GGA-PBEsol gives CuCaPN (space group P4/nmm) a C33 of 258.3 GPa, a C44 of 66.54 GPa, a Poisson's ratio ν_H in the Hill approximation of 0.261, a longitudinal sound velocity v_l (polycrystalline) of 6.645 km s⁻¹, an isotropic aggregate V_S of 3.779 km s⁻¹ and a Debye temperature from elastic constants of 518.9 K. r²SCAN+rVV10 with HSE06 band edges predicts that Ga2O3(01-12) (R-3c) on top of Si2N2O(110) (Cmc21) has a valence band offset E_v(Ga2O3) − E_v(Si2N2O) of -1.05 eV and a conduction band offset E_c(Ga2O3) − E_c(Si2N2O) of -3.07 eV. r²SCAN gives ScAuGe (space group Pnma) an abs(C_Q) for Ge of 40.4 MHz and a Ge NQR frequency ν_NQR (highest line) of 6.66 MHz. r²SCAN gives migration of the H interstitial in gallium monophosphide (1- charge state) a 3D migration barrier of 0.96 eV.